Ba2Ti3O8 (space group C2/m, No. 12), ion: Cu, by: interstitial, directions: 1 / r2SCAN (on a learned potential's structures, which DFT didn't relax again where its forces were small, with any size correction from that potential's own relaxations) (remark: here with no correction for the supercell's size) / Em (Cu_i, lowest-barrier path): 0.784 eV